{"compound": "Y5NiSe4", "space_group": "I4/m, #87", "method": "r2SCAN+rVV10", "calculated band gap [eV]": 0.00}
{"compound": "CoNi2Pt", "space_group": "P4/mmm", "method": "r²SCAN", "interband ε2 (0.5 eV)": 48, "interband ε2 (0.75 eV)": 38, "interband ε2 (1 eV)": 32, "interband ε2 (1.25 eV)": 34, "interband ε2 (1.5 eV)": 33, "interband ε2 (2 eV)": 29}
{"compound": "Cs2NbI2Cl4", "space_group": "I4/mmm, #139", "method": "r2SCAN+rVV10", "hole mass (in the ab plane) [m_e]": 1.6, "hole mass (along c) [m_e]": 1.5}
{"compound": "CoAlGe", "space_group": "P4/nmm", "system": "(100) surface, 11.7 Å film", "method": "DFT-LDA", "remark": "doubtful: it includes the strain energy of another functional's geometry", "surface energy [J/m²]": 1.65}
{"compound": "GaGeVO5", "space_group": "Pnma", "method": "r²SCAN", "density [g/cm³]": 4.66, "energy above competing phases [meV/atom]": 41, "cohesive energy [eV/atom]": 5.33}
{"compound": "interface of K0.5Ag0.5NbO3 with Ba0.5Pb0.5HfO3, (001) orientation, at the in-plane lattice constant of PrScO3", "method": "a dielectric-dependent hybrid+SOC", "remark": "this method failed a lab check: barrier for electrons", "electron barrier from the first layer into the second [eV]": 1.48}
{"compound": "HfZr2PbO8", "space_group": "I-42m, #121", "method": "AM05", "volume [Å³ per atom]": 11.5}
{"compound": "Mg2In3Sn3", "space_group": "Pmmm", "system": "(001) surface, ending in MgIn over InSn and, on the other side, ending in 2 Sn over MgIn", "method": "r²SCAN", "mean surface energy [J/m²]": 0.52, "mean tensile surface stress averaged over directions [N/m]": 1.5}
{"compound": "BaDy2MnO5", "space_group": "Pnma, #62", "method": "r2SCAN+U", "electrons per atom (filled shells, Ba 5p)": 5.9, "band centre from the valence band top (filled shells, Ba 5p) [eV]": -12.92, "electrons per atom (filled shells, Dy 5d)": 1.3, "band centre from the valence band top (filled shells, Dy 5d) [eV]": -4.19, "electrons per atom (filled shells, Mn 3d)": 5.2, "band centre from the valence band top (filled shells, Mn 3d) [eV]": -3.21}
{"compound": "ZnGa2STe2Se", "space_group": "P1, #1", "method": "MS-B86bl", "volume [Å³ per atom]": 27.5}
{"compound": "In5GaSe3S3", "space_group": "P1, #1", "system": "neutral Se on the S site (site 3 of 3), relative to the pure elements, supercell of 36 atoms", "method": "r²SCAN", "remark": "doubtful: it includes the strain energy of another functional's geometry", "formation energy [eV]": 0.07}
{"compound": "Sr2IrPtGa4", "space_group": "Amm2", "system": "+1.5% biaxial strain in the (001) plane, other dimensions held", "method": "DFT-LDA", "density of states within about 0.2 eV of the Fermi level [states/eV per atom]": 0.442}
{"compound": "WNb6", "space_group": "I4/mmm, #139", "method": "mBEEF", "density of states within about 0.2 eV of the Fermi level [states/eV per atom]": 1.289}
{"compound": "argutite (germanium(IV) oxide)", "system": "Si replacing Ge complexed with As replacing Ge", "method": "r²SCAN", "metastable transition level above valence band (+1/0) [eV]": 2.70, "metastable transition level above valence band (0/-1) [eV]": 2.44}
{"compound": "N2TeSe2", "space_group": "C2/m, #12", "method": "r2SCAN+rVV10 and r2SCAN", "electron Frohlich coupling": 1.31, "electron polaron binding [meV]": 25, "electron polaron mass [m_e]": 0.28, "mean longitudinal polar phonon [meV]": 20}
{"compound": "TaNbCS2", "space_group": "P3m1, #156", "method": "r2SCAN+rVV10", "quadrupole coupling size (Nb) [MHz]": 24.6, "highest NQR line (Nb) [MHz]": 4.10, "field gradient Vzz (C) [×10²¹ V/m²]": 0.16, "field gradient's asymmetry (C)": 0.00}
{"compound": "Ga2GeTe", "space_group": "I-42d, #122", "system": "holes", "method": "r2SCAN+SOC", "remark": "The undoped crystal's own electrons and holes change the coefficient by 10 μV/K or more up to 10¹⁸ per cm³ at 900 K, and the second set's often at heavier doping and lower temperature too. Those values hang on the gap, and on giving electrons and holes the same relaxation time. r2SCAN usually makes a gap too narrow. HSE06 gives these bands a gap of 1.00 eV", "Seebeck coefficient at 600 K (doping 1e+18 per cm³) [μV/K]": 516, "Seebeck coefficient at 600 K (doping 1e+19 per cm³) [μV/K]": 326, "Seebeck coefficient at 600 K (doping 1e+20 per cm³) [μV/K]": 161, "Seebeck coefficient at 600 K (doping 1e+21 per cm³) [μV/K]": 67}
{"compound": "K3MnCrO8", "space_group": "R3m, #160", "system": "Pr replacing K, Wyckoff position 3a (0, 0, 0)", "method": "r2SCAN with HSE06 band edges", "remark": "further charges may be stable; 4f levels left out", "transition level above valence band (+2/+1) [eV]": 0.51, "transition level below conduction band (+2/+1) [eV]": 1.54}
{"compound": "cubic YPt3(100) deposited on tetragonal Ba2CaWO6(001)", "method": "r2SCAN+rVV10 with HSE06 band edges", "remark": "this method failed a lab check: a barrier's change between two metals on one substrate", "electron barrier [eV]": 0.78, "hole barrier [eV]": 3.46}
{"compound": "CsSrCl3 (cesium strontium chloride)", "space_group": "P4/mbm, #127", "system": "holes", "method": "HSE06+SOC", "Seebeck coefficient at 600 K (doping 1e+18 per cm³) [μV/K]": 818, "Seebeck coefficient at 600 K (doping 1e+19 per cm³) [μV/K]": 620, "Seebeck coefficient at 600 K (doping 1e+20 per cm³) [μV/K]": 422, "Seebeck coefficient at 600 K (doping 1e+21 per cm³) [μV/K]": 232}
{"compound": "Na2Tl2B10O17", "space_group": "C2/c, #15", "method": "r2SCAN shifted to the HSE06 gap+SOC", "onset of direct absorption at 1 per μm [eV]": 5.51, "calculated onset above band gap [eV]": 0.14, "onset of direct absorption at 10 per μm [eV]": 5.78, "direct absorption at 589 nm [per μm]": 0.00, "efficiency of an ideal solar cell 0.5 μm thick by direct absorption [%]": 0.0}
{"compound": "TiAuIn", "space_group": "P6_3/mmc, #194", "method": "r²SCAN", "permittivity at 633 nm (ε1)": 4.3, "permittivity at 633 nm (ε2)": 15}
{"compound": "Cu2SiS3", "space_group": "Cmc2_1, #36", "method": "r²SCAN", "remark": "without LO-TO splitting", "highest zone-center phonon frequency [cm⁻¹]": 553}
{"compound": "CaMgCu2P2 (11-20) surface", "space_group": "P-3m1, #164", "system": "7.9 Å thin film", "method": "rMS-RPBEl", "surface electron affinity [eV]": 2.89}